Computed values

crystal & space group & case & method & result \\
\hline
Ca5AgO6 & No. 12 & (131) surface, top layer Ca5AgO6, then Ca5AgO6 & r²SCAN & calculated surface bandgap Eg 0.41 eV \\
Pt2SnGeSe2 & P21 & - & HSE & shortest Pt–neighbor distance in the first coordination shell 2.500 angstrom; longest Pt bond length in the first coordination shell 2.634 angstrom \\